DFT results

Ti₂CaBaO₆ [Imm2, orthorhombic] by rigid-ion Morse (force field) (remark: doubtful) -> conventional cell volume 243.2 Å³, number of atoms in the cell 20, volume per atom 12.16 Å³
TiNiNaO₄ [Imma, orthorhombic] by PBE+U -> conventional cell volume 329.0 Å³, number of atoms in the cell 28
Cu₄PdSr [P-6m2, hexagonal] by N12 -> conventional cell volume 97.34 Å³, number of atoms in the cell 6
FeMn₂P₂O₈ [P2₁/c, monoclinic] by PBE+U -> conventional cell volume 327.9 Å³, number of formula units Z 2
OsAc₂KSe₆ [Fm-3m, cubic] by PBEsol -> conventional cell volume 1073 Å³, number of atoms in the cell 40, volume per atom 26.82 Å³
body-centered cubic Ta by PBE -> conventional cell volume 36.39 Å³, number of atoms in the cell 2
Ag4Pt3 [Imm2] by PBEsol -> conventional cell volume 220.9 Å³, number of formula units Z 2, volume per atom 15.78 Å³
NiCs₂H₄ [I4/mmm, tetragonal] by r²SCAN -> conventional cell volume (14 atoms) 322.8 Å³, volume per atom 23.06 Å³
InHf₂P [R-3m, rhombohedral] by r²SCAN -> conventional cell volume (hexagonal axes, Z = 3) 247.0 Å³
Li3CrH7 [Cm] by r²SCAN -> conventional cell volume (Z = 2) 170.7 Å³
In₂AgSbTe₂ [I-4m2, tetragonal] by r2SCANh -> conventional cell volume (12 atoms) 411.4 Å³
CoNbSe₂ [P-4m2, tetragonal] by r2SCAN+rVV10 -> conventional cell volume (4 atoms) 84.85 Å³
WNbS₄ [Amm2, orthorhombic] by rVV10 -> conventional cell volume (Z = 2) 232.4 Å³
PdNiRa₂H₆ [I4/mmm, tetragonal] by r²SCAN -> conventional cell volume 279.6 Å³, number of atoms in the cell 20, volume per atom 13.98 Å³
SnCsTeS₂ [P1, triclinic] by r2SCAN+SOC -> conventional cell volume 372.4 Å³, number of formula units Z 2
In [I4/mmm] by LDA -> conventional cell volume 49.76 Å³, number of atoms in the cell 2
B20 NiSi [P213] by TM -> conventional cell volume (8 atoms) 88.58 Å³
Pb₂SnHfBa₄O₁₂ [P4/mmm, tetragonal] by MACE-MPA-0 (machine-learned potential) -> conventional cell volume (20 atoms) 311.8 Å³
GaInAlScO₆ [R3, rhombohedral] by SevenNet-l3i5 (machine-learned potential) -> conventional cell volume (hexagonal axes, Z = 3) 327.3 Å³
SiO₄S [P2₁/c, monoclinic] by r2SCAN+rVV10 -> conventional cell volume 330.5 Å³, number of formula units Z 4
Pb2TiNbO6 [P4/mmm] by MACE-MPA-0 (machine-learned potential) -> conventional cell volume 132.9 Å³, number of formula units Z 1
Ta₃HfCN₃ [Pm-3m, cubic] by LDA -> conventional cell volume 85.09 Å³, number of formula units Z 1, volume per atom 10.64 Å³
SnGeCSi₅ [Amm2, orthorhombic] by GFN1-xTB (tight binding) (remark: doubtful: it relaxed to a cell whose proportions differ from the given one's by over 8%) -> conventional cell volume (16 atoms) 316.2 Å³
NiFe₃As₄ [Pm, monoclinic] by PBE -> conventional cell volume (8 atoms) 108.2 Å³
CoBr2 [P-3m1] by optB86b-vdW -> conventional cell volume 70.74 Å³, number of atoms in the cell 3
Ag₂LaSrSb₂ [P-3m1, trigonal] by r2SCAN+rVV10 -> conventional cell volume 164.5 Å³, number of atoms in the cell 6
Nb₃TaO₈ [Pmmm, orthorhombic] by PBEsol -> conventional cell volume 139.9 Å³, number of formula units Z 1
FeBaF₄ [Cmc2₁, orthorhombic] by HSE06 -> conventional cell volume 373.4 Å³, number of atoms in the cell 24, volume per atom 15.56 Å³
BaSrMg [F-43m] by MS-B86bl -> conventional cell volume 658.4 Å³, number of atoms in the cell 12
Si₃As₄Te₃ [R3m, rhombohedral] by r2SCAN+rVV10 -> conventional cell volume (hexagonal axes, Z = 3) 1006 Å³, volume per atom 33.53 Å³
1T-TiTe₂ [P-3m1, trigonal] by LDA -> conventional cell volume 73.95 Å³, number of atoms in the cell 3
ScLaO₃ [R-3, rhombohedral] by GAM -> conventional cell volume (hexagonal axes) 446.9 Å³, number of atoms in the cell 30